Simulation summary

crystal; symmetry; system; functional; highest power factor over relaxation time (300 K) [×10¹⁰ W/(m K² s)]; highest power factor over relaxation time (600 K) [×10¹⁰ W/(m K² s)]; highest power factor over relaxation time (900 K) [×10¹⁰ W/(m K² s)]
BaDy2PdO5; P4/mbm; electrons; r2SCAN + spin-orbit coupling; 18; 23; 21